Calculated properties

r²SCAN, quasi-harmonic to first order, at constant pressure, with the electrons' part, if any predicts that columbite-type MgNb2O6 has a heat capacity at constant pressure at 300 K by r2SCAN of 167.4 J/(mol K).

r²SCAN, quasi-harmonic to first order, at constant pressure, with the electrons' part, if any gives Y2B5 (space group P21/c) a heat capacity at constant pressure at 300 K by r2SCAN of 112.7 J/(mol K).

r²SCAN, quasi-harmonic to first order, at constant pressure, with the electrons' part, if any gives NaGe3P3 (space group Pmc21) a heat capacity at constant pressure at 300 K by r2SCAN of 158.2 J/(mol K).

r²SCAN, quasi-harmonic to first order, at constant pressure, with the electrons' part, if any predicts that LiMn2Te3 (space group No. 44) has a heat capacity at constant pressure at 300 K by r2SCAN of 144.6 J/(mol K).

r²SCAN, quasi-harmonic to first order, at constant pressure, with the electrons' part, if any predicts that MgZnTeSe (space group R3m) has a heat capacity at constant pressure at 300 K by r2SCAN of 94.8 J/(mol K).

r²SCAN, quasi-harmonic to first order, at constant pressure, with the electrons' part, if any gives ScAg4 (space group No. 87) a heat capacity at constant pressure at 300 K by r2SCAN of 126.0 J/(mol K).

r²SCAN, quasi-harmonic to first order, at constant pressure, with the electrons' part, if any predicts that Hf3BN2 (space group No. 63) has a heat capacity at constant pressure at 300 K by r2SCAN of 120.0 J/(mol K).

r²SCAN, quasi-harmonic to first order, at constant pressure, with the electrons' part, if any predicts that HfCu (space group No. 129) has a heat capacity at constant pressure at 300 K by r2SCAN of 49.6 J/(mol K).

r²SCAN, quasi-harmonic to first order, at constant pressure, with the electrons' part, if any gives alpha-Al a heat capacity at constant pressure at 300 K by r2SCAN of 23.4 J/(mol K). When it is measured, the heat capacity is 24.2 J/(mol K) (fcc, 273 to 373 K).

r²SCAN+rVV10, quasi-harmonic to first order, at constant pressure, with the electrons' part, if any predicts that Rh2NbGa (space group No. 139) has a heat capacity at constant pressure at 300 K by r2SCAN of 96.8 J/(mol K).

r²SCAN, quasi-harmonic to first order, at constant pressure, with the electrons' part, if any gives Be2SiO4 (space group No. 31) a heat capacity at constant pressure at 300 K by r2SCAN of 97.3 J/(mol K). In experiments on Be2SiO4 (phenacite, R-3), the heat capacity is 95.2 J/(mol K).

r²SCAN, quasi-harmonic to first order, at constant pressure, with the electrons' part, if any predicts that chalcopyrite CuGaTe2 has a heat capacity at constant pressure at 300 K by r2SCAN of 97.2 J/(mol K).

r²SCAN, quasi-harmonic to first order, at constant pressure, with the electrons' part, if any gives La6Cu7ScO14 (space group No. 148) a heat capacity at constant pressure at 300 K by r2SCAN of 585 J/(mol K).

r²SCAN, quasi-harmonic to first order, at constant pressure, with the electrons' part, if any gives VMoMn2Si2 (space group No. 189) a heat capacity at constant pressure at 300 K by r2SCAN of 133.2 J/(mol K).

r²SCAN, quasi-harmonic to first order, at constant pressure, with the electrons' part, if any gives TiV3B8 (space group No. 191) a heat capacity at constant pressure at 300 K by r2SCAN of 184 J/(mol K).

r²SCAN+rVV10, quasi-harmonic to first order, at constant pressure, with the electrons' part, if any gives YIn3S6 (space group P21/m) a heat capacity at constant pressure at 300 K by r2SCAN of 233 J/(mol K).

r²SCAN, quasi-harmonic to first order, at constant pressure, with the electrons' part, if any gives MnPd2 (space group Pnma) a heat capacity at constant pressure at 300 K by r2SCAN of 73.8 J/(mol K).

r²SCAN, quasi-harmonic to first order, at constant pressure, with the electrons' part, if any gives delafossite CuAlO2 (space group No. 166) a heat capacity at constant pressure at 300 K by r2SCAN of 70.8 J/(mol K).

r²SCAN, quasi-harmonic to first order, at constant pressure, with the electrons' part, if any predicts that Mg2Cu3Zn (space group P63/mmc) has a heat capacity at constant pressure at 300 K by r2SCAN of 145.8 J/(mol K).

r²SCAN, quasi-harmonic to first order, at constant pressure, with the electrons' part, if any gives Mg4CdS5 (space group No. 87) a heat capacity at constant pressure at 300 K by r2SCAN of 234 J/(mol K).

r²SCAN, quasi-harmonic to first order, at constant pressure, with the electrons' part, if any gives HfMoGe (space group Pnma) a heat capacity at constant pressure at 300 K by r2SCAN of 71.7 J/(mol K).

r²SCAN, quasi-harmonic to first order, at constant pressure, with the electrons' part, if any predicts that BeSiN2 (space group No. 115) has a heat capacity at constant pressure at 300 K by r2SCAN of 50.4 J/(mol K).

r²SCAN, quasi-harmonic to first order, at constant pressure, with the electrons' part, if any predicts that Na2GeO3 (space group No. 36) has a heat capacity at constant pressure at 300 K by r2SCAN of 120.0 J/(mol K).

r²SCAN, quasi-harmonic to first order, at constant pressure, with the electrons' part, if any predicts that La4CoNi (space group No. 11) has a heat capacity at constant pressure at 300 K by r2SCAN of 151.8 J/(mol K).

r²SCAN, quasi-harmonic to first order, at constant pressure, with the electrons' part, if any predicts that Ti5InSb2 (space group No. 140) has a heat capacity at constant pressure at 300 K by r2SCAN of 194.4 J/(mol K).

r²SCAN, quasi-harmonic to first order, at constant pressure, with the electrons' part, if any predicts that A15 Nb3Au has a heat capacity at constant pressure at 300 K by r2SCAN of 101.2 J/(mol K).

r²SCAN, quasi-harmonic to first order, at constant pressure, with the electrons' part, if any predicts that zinc-blende GeC (space group No. 216) has a heat capacity at constant pressure at 300 K by r2SCAN of 32.8 J/(mol K).

r²SCAN, quasi-harmonic to first order, at constant pressure, with the electrons' part, if any predicts that LaCoNiAs2 (space group P4/nmm) has a heat capacity at constant pressure at 300 K by r2SCAN of 123.0 J/(mol K).

r²SCAN, quasi-harmonic to first order, at constant pressure, with the electrons' part, if any predicts that Hf3AlB8 (space group No. 191) has a heat capacity at constant pressure at 300 K by r2SCAN of 196 J/(mol K).

r²SCAN, quasi-harmonic to first order, at constant pressure, with the electrons' part, if any predicts that Sc2CdN (space group No. 63) has a heat capacity at constant pressure at 300 K by r2SCAN of 89.6 J/(mol K).

r²SCAN, quasi-harmonic to first order, at constant pressure, with the electrons' part, if any predicts that ScAlO3 perovskite has a heat capacity at constant pressure at 300 K by r2SCAN of 88.5 J/(mol K).

r²SCAN, quasi-harmonic to first order, at constant pressure, with the electrons' part, if any gives CaScPd2 (space group P4/mmm) a heat capacity at constant pressure at 300 K by r2SCAN of 100.0 J/(mol K).